Computed values

When Ca2LaCu4Ga2 (#12) is calculated with r²SCAN, the L* value is 82, the a* (CIELAB colour) is -1, the colour coordinate b* is 9 and the chroma in the CIE L*a*b* colour space is 9.